{"formula": "CrNb4Si3", "sg": "I4/mcm", "xc": "r2SCAN meta-GGA", "elongation of the Wulff polyhedron": 1, "flatness of the equilibrium crystal shape": 1.05, "area fraction of the dominant facet family in the Wulff shape [%]": 33, "Wulff-shape surface energy Σγ_hkl A_hkl/ΣA_hkl [J/m²]": 2.398, "formation energy of a 5-nanometer particle [eV/atom]": -0.356, "sphericity of the Wulff shape": 0.98}
{"formula": "F3Na3O3Te", "sg": "R3", "xc": "r2SCAN shifted to the HSE06 gap", "n∞": 1.56, "high-frequency relative permittivity": 2.43, "index of refraction at 589 nm": 1.58, "zero-frequency electronic birefringence Δn(0)": 0.025, "Δn(589 nm)": 0.026, "Abbe number Vd": 41}
{"formula": "AlBr3Cl2SeTeY2", "sg": "P-1", "xc": "r2SCAN meta-GGA", "formation energy [eV/atom]": -1.90}
{"formula": "NbO4Sr2", "sg": "I4/mmm", "case": "under an applied pressure of 10 GPa", "xc": "HISS", "wavenumber of the lowest-lying optical phonon at the Brillouin zone centre (negative if imaginary) [cm^-1]": 115.7}
{"formula": "ClF2Pu", "sg": "Cmcm", "xc": "HSE06 hybrid DFT", "calculated E_gap [eV]": 3.38}
{"formula": "C12H17AlK4O18", "sg": "P-1", "xc": "HSE06 hybrid DFT", "calculated Eg^dir [eV]": 6.23, "calculated Eg^SOC [eV]": 6.18}
{"formula": "Re(0001) on NbB(010) (CrB structure)", "xc": "r2SCAN+rVV10", "work of interfacial separation per unit area [J/m²]": 4.84, "work of adhesion Wad (at most 2γ_metal) [J/m²]": 4.84, "contact angle [°]": 59, "metal–substrate distance [Å]": 2.28}
{"formula": "Cu5Pt3", "sg": "R-3m", "case": "Ga_Pt defect, 1 of 12 replaced", "xc": "r2SCAN meta-GGA", "DOS near EF (about ±0.4 eV) [states/eV per atom]": 0.425}
{"formula": "alpha-cristobalite BeF2", "sg": "P4_12_12", "xc": "r2SCAN meta-GGA", "mean vibrational wavenumber of the Be sublattice [cm^-1]": 715, "mean vibrational wavenumber of the F sublattice [cm^-1]": 339}
{"formula": "NaCm(SO4)2", "sg": "P-1", "xc": "r2SCAN meta-GGA", "ΔE_hull [meV/atom]": 0.0, "E_coh per atom [eV/atom]": 4.98, "D_calc [g/cm³]": 5.05, "total magnetization [μB per formula unit]": 0.00, "formation energy per atom including spin-orbit coupling [eV/atom]": -2.178}
{"formula": "Ti3Ni4Sb4", "sg": "I-42m", "xc": "HSE06 + SOC", "undoped a-axis Seebeck coefficient at 600 K [μV/K]": 287, "undoped a-axis Seebeck coefficient at 900 K [μV/K]": 98, "intrinsic c-axis thermopower at 600 K [μV/K]": -603, "intrinsic c-axis thermopower at 900 K [μV/K]": -342}
{"formula": "RuTa8W2", "sg": "C2/m", "xc": "r2SCAN meta-GGA", "number of 5d electrons per tantalum atom in filled states": 4.0, "band center ε_5d − EF of occupied Ta states [eV]": -2.09, "number of 5d electrons per tungsten atom in filled states": 5.1, "band center ε_5d − EF of occupied W states [eV]": -2.11, "number of 4d electrons per ruthenium atom in filled states": 7.2, "band center ε_4d − EF of occupied Ru states [eV]": -2.85}
{"formula": "hexagonal GaTe", "sg": "P6_3/mmc", "case": "[11-20], [1-100] shear strain component = +3.6%", "xc": "rVV10", "DOS near EF (about ±0.2 eV) [states/eV per atom]": 0.027, "total energy per atom referenced to zero strain [meV/atom]": 2.988, "τ [GPa]": 0.850}
{"formula": "MgTi2Cu3", "sg": "P4/mmm", "xc": "EAM (force field)", "remark": "doubtful: it relaxed to a cell whose proportions differ from the given one's by over 8%", "Hill-averaged shear modulus GH [GPa]": 25.76, "Young's modulus E in the Hill approximation [GPa]": 70.74, "C11 [GPa]": 114.9, "C12 [GPa]": 77.03, "C13 [GPa]": 89.89, "C33 [GPa]": 94.21}
{"formula": "Ge2SSnTe2", "sg": "P-3m1", "case": "under an applied pressure of 2 GPa", "xc": "HSE06 hybrid DFT", "remark": "doubtful", "DOS near EF (about ±0.2 eV) [states/eV per atom]": 0.019}
{"formula": "Ac2N2Se", "sg": "C2/c", "xc": "r2SCAN shifted to the HSE06 gap", "refractive index at 589 nm nearly parallel to a*": 2.83, "b-axis refractive index at 589 nm": 2.87, "n(589 nm) at 7° from c": 3.00}
{"formula": "F4YbZn", "sg": "P2_1/c", "xc": "r2SCAN meta-GGA", "net magnetization [Bohr magnetons per atom]": 0.00}
{"formula": "Cs2CuMoS4", "sg": "Fddd", "xc": "r2SCAN+rVV10", "ΔE_hull [meV/atom]": 11, "E_coh per atom [eV/atom]": 4.03, "D_calc [g/cm³]": 3.90}
{"formula": "GeLi2S4Sr", "sg": "I-42m", "case": "V_Sr defect, optimal growth conditions for forming the defect", "xc": "r2SCAN with HSE06 band edges", "remark": "further charges may be stable", "formation energy in the 0 charge state with the Fermi level at the valence band maximum [eV]": 2.74, "formation energy in the -1 charge state with the Fermi level at the valence band maximum [eV]": 3.16, "formation energy in the -2 charge state with the Fermi level at the valence band maximum [eV]": 4.06}
{"formula": "zircon-type AsO4Sc", "case": "electrons", "xc": "HSE06 + SOC", "peak thermoelectric power factor per relaxation time at 300 K for a thermopower magnitude of 100 μV/K or more [×10¹⁰ W/(m K² s)]": 3.0, "peak thermoelectric power factor per relaxation time at 600 K for a thermopower magnitude of 100 μV/K or more [×10¹⁰ W/(m K² s)]": 12}
{"formula": "Mo2O5Si", "sg": "C2/m", "xc": "r2SCAN meta-GGA", "D_calc [g/cm³]": 5.20, "E_hull (compound itself excluded from the hull) [meV/atom]": 99, "E_coh per atom [eV/atom]": 5.99}
{"formula": "CaRuB", "sg": "P4/nmm", "xc": "r2SCAN+rVV10", "incompressibility [GPa]": 44}
{"formula": "Cu2GeMgTe4", "sg": "I-42m", "case": "(001) plane strained biaxially by +4.5%", "xc": "r2SCAN meta-GGA", "wavenumber of the lowest-lying optical phonon at the Brillouin zone centre (negative if imaginary) [cm^-1]": 50.85}
{"formula": "ordered Mg0.5Zn2.5Pt", "sg": "Immm", "xc": "r2SCAN meta-GGA", "Pt 5d PDOS at EF (states/eV/Pt atom)": 0.18, "Zn 3d PDOS at EF (states/eV/Zn atom)": 0.007}